{"compound": "ordered Sn0.2Si0.8C", "space_group": "I-4m2", "method": "GGA-PBEsol", "lowest Γ-point phonon frequency excluding acoustic modes (imaginary reported as negative) [cm⁻¹]": 139.0}